Calculated properties

When C4H12CuN10O2 [#14] is calculated with r²SCAN+rVV10 shifted to the HSE06 gap, the refractive index at 589 nm (along b) is 1.60, the refractive index at 589 nm (at 29° from a) is 1.63 and the refractive index at 589 nm (at 47° from c) is 1.72.

When Rb3USb3Se8 [#166] is calculated with r²SCAN+rVV10 shifted to the HSE06 gap, the refractive index at 589 nm (across c) is 3.30 and the refractive index at 589 nm (along c) is 2.74.